DFT results

In6AlAs6P in R3m, No. 160 / PBEsol / C44 24.83 GPa / ν_VRH 0.293 / empirical-model Hv 4.275 GPa / polycrystalline longitudinal elastic wave velocity vl 4.285 km/s / transverse sound velocity vt of the polycrystalline aggregate 2.320 km/s / Debye temperature ΘD from the average sound velocity 257.0 K
Bi2MoO4(TeO3)2 in C2/c, No. 15 / r2SCAN+rVV10 shifted to the HSE06 gap / RI (long-wavelength limit) 2.33 / optical permittivity ε_opt 5.43 / index of refraction at 589 nm 2.43 / Δn (long-wavelength limit) 0.088 / birefringence at 589 nm 0.105 / Abbe number 17
MgSeO4 in Cmcm, No. 63, Li replacing Mg (LiMg) / r2SCAN with HSE06 band edges (remark: further charges may be stable) / no. of unpaired e⁻ (charge 0) 1 / no. of unpaired e⁻ (charge -1) 0.00
CaMgSn2O6 in R3 / PBEsol / electron effective mass 0.31 m_e
GdAlO3(001) deposited on NdGaO3(100) / r2SCAN+rVV10 with HSE06 band edges (remark: 4f levels left out) / valence band lineup (GdAlO3 measured from NdGaO3) 0.185 eV / conduction band lineup (GdAlO3 measured from NdGaO3) 1.35 eV
Hf2Zr3N4 in P-3m1, No. 164, neutral Zr vacancy (VZr) (6-fold site), 36-atom cell / r2SCAN+SOC / near-Fermi-level density of states (DOS, window half-width ≈ 0.4 eV) 0.343 states/eV per atom
Sr3N2 in R-3c / r2SCAN / mean atomic volume 22.6 Å³/atom
Al3BC3 in P63/mmc, No. 194 / derived from diffusion Monte Carlo on cohesion (with LDA's fixed nodes) and from the RPA on formation and cohesion (on r2SCAN's orbitals) / RPA underestimation of the cohesive energy 0.36 eV per atom